* CaYAlO4 in I4mm, #107: r2SCAN unit cell volume 156.2 Å³, number of atoms in the cell 14